First-principles data

* NaLi3(NO3)4 (space group R32): r2SCAN shifted to the HSE06 gap no(589 nm) 1.77, refractive index along the c axis at 589 nm 1.41
* K2ZnSiTe4 (space group I-42m): r2SCAN+rVV10 shifted to the HSE06 gap no(589 nm) 2.73, refractive index along the c axis at 589 nm 3.09
* LiCoP2O7 (space group P1): r2SCAN+U shifted to the HSE06 gap RI at 589 nm (vibration direction 49° from a) 1.88, refractive index for 589 nm light polarised at an angle of 31° to the b-axis 1.92, RI at 589 nm (vibration direction 43° from a) 2.01
* CaMg14MnO16 (space group Pmmm): r2SCAN+U shifted to the HSE06 gap refractive index at 589 nm for light polarized along a 1.76, refractive index at 589 nm for light polarized along b 1.75, refractive index along the c axis at 589 nm 1.75
* AgNiF3 (space group R-3): r2SCAN+U shifted to the HSE06 gap no(589 nm) 1.65, refractive index along the c axis at 589 nm 1.64
* YCr4Cm3O12 (space group Pm): r2SCAN+U shifted to the HSE06 gap refractive index for 589 nm light polarised at an angle of 3° to the b-axis 2.23, refractive index at 589 nm for light polarized along a 2.24, index of refraction at 589 nm almost perpendicular to the ab-plane 2.25
* NaTl2PaBr8 (space group P2/m): r2SCAN+rVV10 shifted to the HSE06 gap RI at 589 nm (vibration direction 35° from a) 2.06, refractive index at 589 nm for light polarized along b 2.12, n(589 nm) at 35° from c 2.26
* RaCN2 (space group R-3m): r2SCAN shifted to the HSE06 gap no(589 nm) 1.65, refractive index along the c axis at 589 nm 2.09